Simulation summary

Calculations on cubic La₁₂Rh₆Sn in Im3̄, no. 204 with r²SCAN yield a density of 7.15 g/cc.